Computed values

With Stillinger-Weber (force field), we obtain for HgZn4Se2Te3 (R3m) (+1.2% uniaxial strain along [11-20]) a lowest optical phonon at the zone centre (negative if imaginary) of 28.92 cm⁻¹.

With DFT (r2SCAN), we obtain for Al₃Ga₂InN₆ (P3m1) a lowest optical phonon at the zone centre (negative if imaginary) of 68.54 cm⁻¹, a mean electronic relative permittivity of 5.066 and a long-wavelength refractive index (mean over directions) of 2.251.

Calculations on IrPd (P4/mmm) with vdW-DF yield a lowest optical phonon at the zone centre (negative if imaginary) of 133.4 cm⁻¹.

With DFT (r2SCAN), we obtain for ZnIn₂Hf (I-4m2) a lowest optical phonon at the zone centre (negative if imaginary) of 52.20 cm⁻¹.

With DFT (PBEsol), we obtain for Pt3Al (Pm-3m) (-0.8% biaxial strain in the (110) plane) a lowest optical phonon at the zone centre (negative if imaginary) of 101.2 cm⁻¹.

Calculations on PdCu2 (C2/m) (at 4 GPa) with PET-OMat-S (machine-learned potential) yield a lowest optical phonon at the zone centre (negative if imaginary) of 110.2 cm⁻¹.

In experiments on ZnS (phase not stated), the electronic permittivity is 5.1 (square of refractive index). In experiments on ZnS (wurtzite, P63mc), the size of the birefringence is 0.02. In experiments on ZnS (β, F-43m), the refractive index is 2.36 (single crystal, at 600 nm). With DFT (r2SCAN), we obtain for 2H-ZnS (started as wurtzite) a lowest optical phonon at the zone centre (negative if imaginary) of 71.89 cm⁻¹, a mean electronic relative permittivity of 5.381, a long-wavelength refractive index (mean over directions) of 2.320 and a birefringence (extraordinary less ordinary index) of 0.023.

With DFT (r2SCAN), we obtain for ordered Cd₀.₅Hg₀.₅S (Pmc2₁) a lowest optical phonon at the zone centre (negative if imaginary) of 22.27 cm⁻¹.

With r2SCAN+D3(BJ), we obtain for PdNa₂S₂ (Immm) a lowest optical phonon at the zone centre (negative if imaginary) of 106.0 cm⁻¹, a mean electronic relative permittivity of 6.335 and a long-wavelength refractive index (mean over directions) of 2.517.

With DFT (LDA), we obtain for In₂Ag₂STe₃ (C2) (at 1.5 GPa) a lowest optical phonon at the zone centre (negative if imaginary) of 24.19 cm⁻¹.

With DFT (PBEsol), we obtain for ScGeS (P4/nmm) a lowest optical phonon at the zone centre (negative if imaginary) of 62.19 cm⁻¹.

Calculations on V₂BaO₆ (Pbam) with HISS yield a lowest optical phonon at the zone centre (negative if imaginary) of 60.39 cm⁻¹.